DFT results

rhombohedral Li8HfO6 [R-3]; SevenNet-l3i5+D3(BJ) (machine-learned potential); cell volume V (hexagonal axes) 390.3 Å³; number of formula units Z 3
tetragonal Ba2HfPbO6 [P4/mmm]; DFT (r2SCAN); cell volume V 151.3 Å³; number of formula units Z 1
monoclinic RhIrO4 [P2/c]; DFT (r2SCAN); cell volume V (Z = 2) 124.6 Å³
tetragonal Sb [P4/mmm]; DFT (r2SCAN); cell volume V (1 atom) 29.42 Å³
PdCuSn8 [C222]; DFT (PBE); cell volume V 496.1 Å³; number of atoms in the cell 20
GaSn6Te8 [R-3]; r2SCAN+rVV10; cell volume V (hexagonal axes) 1486 Å³; number of formula units Z 3
triclinic HfSbSiSe6 [P-1]; r2SCAN+rVV10; cell volume V (Z = 8) 2036 Å³
BiF4 [P1]; PET-MAD-S 1.6+D3(BJ) (machine-learned potential); cell volume V 145.5 Å³; number of atoms in the cell 10; volume per atom 14.55 Å³
cubic PtNiAl2 [Fm-3m]; EAM (force field); cell volume V 220.2 Å³; number of formula units Z 4
ZrO2 [Pca21]; DFT (PBE); cell volume V (Z = 4) 139.3 Å³; volume per atom 11.61 Å³
CsCoS2 [Immm]; DFT (r2SCAN); cell volume V 460.6 Å³; number of atoms in the cell 16
Ge3Si3N8 [R3]; MACE-MPA-0 (machine-learned potential); cell volume V (hexagonal axes) 450.5 Å³; number of atoms in the cell 42
2H-LiTaS2; PET-OMAD-S (machine-learned potential); cell volume V (8 atoms) 122.2 Å³
LaYGa2O6 [Pmc21]; DFT (r2SCAN); cell volume V 229.2 Å³; number of atoms in the cell 20
ThNi3Si2 [Imma]; DFT (r2SCAN); cell volume V 347.0 Å³; number of formula units Z 4
tetragonal La2PtCuGe6 [P4mm]; DFT (r2SCAN); cell volume V 199.6 Å³; number of formula units Z 1; volume per atom 19.96 Å³
tetragonal Y3Ru2In [P4/mmm]; hybrid DFT (HSE06); cell volume V 131.0 Å³; number of formula units Z 1; volume per atom 21.84 Å³
tetragonal WMoN [P4/nmm]; optB86b-vdW; cell volume V (Z = 2) 71.69 Å³
PdHf18Sn5O48 [C2]; DFT (r2SCAN); cell volume V 1742 Å³; number of atoms in the cell 144
monoclinic Li4Ca2MgSi2N6 [C2/m]; r2SCANh; cell volume V (30 atoms) 318.6 Å³
scotlandite (PbSO3); SevenNet-0 (machine-learned potential); cell volume V (10 atoms) 155.3 Å³
monoclinic YTe3 [P21/m]; r2SCAN+rVV10; cell volume V 260.5 Å³; number of atoms in the cell 8; volume per atom 32.56 Å³
triclinic ZnTiO3 [P-1]; MACE-MPA-0 (machine-learned potential); cell volume V (10 atoms) 148.4 Å³
cubic InBi [Fm-3m]; SevenNet-0 (machine-learned potential); cell volume V (Z = 4) 253.1 Å³